Calculated properties

r2SCAN meta-GGA predicts that Ba2Zn4In3Ga [No. 115] has a Ba-5d N(EF) per eV per Ba atom of 0.58, a Zn-3d N(EF) per eV per Zn atom of 0.011, an In-5s N(EF) per eV per In atom of 0.045, an In-5p N(EF) per eV per In atom of 0.57, a Ga-4s N(EF) per eV per Ga atom of 0.074 and a Ga-4p N(EF) per eV per Ga atom of 0.48.

r2SCAN meta-GGA predicts that Ba3Bi2O7 [No. 139] has a Ba-5d N(EF) per eV per Ba atom of 0.011, a Bi-6s N(EF) per eV per Bi atom of 0.23, a Bi-6p N(EF) per eV per Bi atom of 0.050 and an O-2p N(EF) per eV per O atom of 0.15.

r2SCAN meta-GGA gives Zr8Co3Zn [C222] a Zr-4d N(EF) per eV per Zr atom of 1.12, a Co-3d N(EF) per eV per Co atom of 0.69 and a Zn-3d N(EF) per eV per Zn atom of 0.020.

r2SCAN meta-GGA gives Sr4Au7Sn9 [No. 115] a Sr-4d N(EF) per eV per Sr atom of 0.29, an Au-5d N(EF) per eV per Au atom of 0.094, a Sn-5s N(EF) per eV per Sn atom of 0.067 and a Sn-5p N(EF) per eV per Sn atom of 0.39.

r2SCAN meta-GGA gives Ag3Al4 [R3m] an Ag-4d N(EF) per eV per Ag atom of 0.039 and an Al-3p N(EF) per eV per Al atom of 0.19.

r2SCAN meta-GGA gives Nb3VC2As2 [No. 156] a Nb-4d N(EF) per eV per Nb atom of 0.54, a V-3d N(EF) per eV per V atom of 1.00, a C-2p N(EF) per eV per C atom of 0.078, an As-4s N(EF) per eV per As atom of 0.016 and an As-4p N(EF) per eV per As atom of 0.16.

r2SCAN meta-GGA gives Sr2Rh4GeSb3 [No. 115] a Sr-4d N(EF) per eV per Sr atom of 0.47, a Rh-4d N(EF) per eV per Rh atom of 0.72, a Ge-4s N(EF) per eV per Ge atom of 0.036, a Ge-4p N(EF) per eV per Ge atom of 0.45, a Sb-5s N(EF) per eV per Sb atom of 0.033 and a Sb-5p N(EF) per eV per Sb atom of 0.44.

r2SCAN meta-GGA predicts that SrNiP [No. 198] has a Sr-4d N(EF) per eV per Sr atom of 0.19, a Ni-3d N(EF) per eV per Ni atom of 0.40 and a P-3p N(EF) per eV per P atom of 0.25.

r2SCAN meta-GGA predicts that MnPdSi [No. 62] has a Mn-3d N(EF) per eV per Mn atom of 0.42, a Pd-4d N(EF) per eV per Pd atom of 0.14 and a Si-3p N(EF) per eV per Si atom of 0.26.

r2SCAN meta-GGA predicts that NbNi4Rh [No. 216] has a Nb-4d N(EF) per eV per Nb atom of 0.58, a Ni-3d N(EF) per eV per Ni atom of 0.52 and a Rh-4d N(EF) per eV per Rh atom of 0.71.

r2SCAN meta-GGA gives Y5Ru4Pt [No. 123] an Y-4d N(EF) per eV per Y atom of 0.36, a Ru-4d N(EF) per eV per Ru atom of 0.46 and a Pt-5d N(EF) per eV per Pt atom of 0.11.

r2SCAN meta-GGA gives Ta4MnSi [P4/mcc] a Ta-5d N(EF) per eV per Ta atom of 0.81, a Mn-3d N(EF) per eV per Mn atom of 0.70 and a Si-3p N(EF) per eV per Si atom of 0.12.

r2SCAN meta-GGA predicts that Ti6Ru7Al16 [No. 225] has a Ti-3d N(EF) per eV per Ti atom of 1.23, a Ru-4d N(EF) per eV per Ru atom of 0.63 and an Al-3p N(EF) per eV per Al atom of 0.23.

r2SCAN meta-GGA predicts that Y4IrAl12 [No. 229] has an Y-4d N(EF) per eV per Y atom of 0.38, an Ir-5d N(EF) per eV per Ir atom of 0.20 and an Al-3p N(EF) per eV per Al atom of 0.17.

r2SCAN meta-GGA gives Ti2Mn2Ir2GaGe [No. 115] a Ge-4p N(EF) per eV per Ge atom of 0.098.

r2SCAN meta-GGA gives MgNiIn4 [No. 63] a Ni-3d N(EF) per eV per Ni atom of 0.34, an In-5s N(EF) per eV per In atom of 0.073 and an In-5p N(EF) per eV per In atom of 0.30.

r2SCAN meta-GGA predicts that Y2RuZn16 [No. 160] has an Y-4d N(EF) per eV per Y atom of 0.98, a Ru-4d N(EF) per eV per Ru atom of 1.03 and a Zn-3d N(EF) per eV per Zn atom of 0.010.

r2SCAN meta-GGA predicts that Nb2Ni2GeSi [No. 26] has a Nb-4d N(EF) per eV per Nb atom of 0.88, a Ni-3d N(EF) per eV per Ni atom of 0.68, a Ge-4s N(EF) per eV per Ge atom of 0.011, a Ge-4p N(EF) per eV per Ge atom of 0.17 and a Si-3p N(EF) per eV per Si atom of 0.17.

r2SCAN meta-GGA predicts that LaPt4B [No. 191] has a La-5d N(EF) per eV per La atom of 0.37, a La-4f N(EF) per eV per La atom of 0.047, a Pt-5d N(EF) per eV per Pt atom of 0.17 and a B-2p N(EF) per eV per B atom of 0.18.

r2SCAN meta-GGA predicts that Sr2RhN2 [No. 139] has a Sr-4d N(EF) per eV per Sr atom of 0.21, a Rh-4d N(EF) per eV per Rh atom of 1.22 and a N-2p N(EF) per eV per N atom of 0.66.

r2SCAN meta-GGA gives V4Al5 [No. 12] a V-3d N(EF) per eV per V atom of 0.56 and an Al-3p N(EF) per eV per Al atom of 0.16.

r2SCAN meta-GGA predicts that Mg6RhGa2 [No. 189] has a Rh-4d N(EF) per eV per Rh atom of 0.21, a Ga-4s N(EF) per eV per Ga atom of 0.044 and a Ga-4p N(EF) per eV per Ga atom of 0.48.

r2SCAN meta-GGA predicts that La2Pd5Zn [I4mm] has a La-5d N(EF) per eV per La atom of 0.64, a La-4f N(EF) per eV per La atom of 0.098, a Pd-4d N(EF) per eV per Pd atom of 0.25 and a Zn-3d N(EF) per eV per Zn atom of 0.005.

r2SCAN meta-GGA gives Zr2Rh2In [P4/mbm] a Zr-4d N(EF) per eV per Zr atom of 0.74, a Rh-4d N(EF) per eV per Rh atom of 0.33, an In-5s N(EF) per eV per In atom of 0.039 and an In-5p N(EF) per eV per In atom of 0.39.

r2SCAN meta-GGA predicts that Ca6Bi2ON [No. 225] has a Ca-3d N(EF) per eV per Ca atom of 0.30, a Bi-6s N(EF) per eV per Bi atom of 0.027, a Bi-6p N(EF) per eV per Bi atom of 0.033, an O-2p N(EF) per eV per O atom of 0.004 and a N-2p N(EF) per eV per N atom of 0.005.

r2SCAN+rVV10 predicts that BaSrSb [No. 216] has a Ba-5d N(EF) per eV per Ba atom of 0.69, a Sr-4d N(EF) per eV per Sr atom of 0.58, a Sb-5s N(EF) per eV per Sb atom of 0.030 and a Sb-5p N(EF) per eV per Sb atom of 0.068.

r2SCAN meta-GGA gives ZrIr2Si2 [No. 129] a Zr-4d N(EF) per eV per Zr atom of 1.39, an Ir-5d N(EF) per eV per Ir atom of 0.33 and a Si-3p N(EF) per eV per Si atom of 0.19.

r2SCAN meta-GGA gives SrMg9Pt2 [No. 141] a Sr-4d N(EF) per eV per Sr atom of 1.22 and a Pt-5d N(EF) per eV per Pt atom of 0.24.

r2SCAN meta-GGA gives Y6BiP2S3 [No. 12] an Y-4d N(EF) per eV per Y atom of 0.53, a Bi-6s N(EF) per eV per Bi atom of 0.004, a Bi-6p N(EF) per eV per Bi atom of 0.15, a P-3p N(EF) per eV per P atom of 0.056 and a S-3p N(EF) per eV per S atom of 0.065.

r2SCAN meta-GGA gives CrCo2Ru [No. 123] a Cr-3d N(EF) per eV per Cr atom of 0.56, a Co-3d N(EF) per eV per Co atom of 0.77 and a Ru-4d N(EF) per eV per Ru atom of 0.48.

r2SCAN meta-GGA predicts that ScW3B4 [Pmm2] has a Sc-3d N(EF) per eV per Sc atom of 0.30, a W-5d N(EF) per eV per W atom of 0.37 and a B-2p N(EF) per eV per B atom of 0.056.

r2SCAN meta-GGA predicts that TiTa14Ru [No. 65] has a Ti-3d N(EF) per eV per Ti atom of 1.58, a Ta-5d N(EF) per eV per Ta atom of 0.92 and a Ru-4d N(EF) per eV per Ru atom of 0.36.